First-principles data

Q: What does r²SCAN+rVV10 give for Tl4CePu3Se8 (space group R-3m)?
A: The formation energy is -1.4 eV/atom.

Q: What does LAK give for GeCSi6 (space group Cmm2) (remark: doubtful: it includes the strain energy of another functional's geometry)?
A: The formation energy is 0.3 eV/atom.

Q: What does r2SCAN give for Sr4Zn2Ga (space group R-3m)?
A: The formation energy is -0.2 eV/atom.

Task: estimate the r²SCAN+rVV10 result for C16H11N2OP (space group P-1).
Answer: formation energy 0.0 eV/atom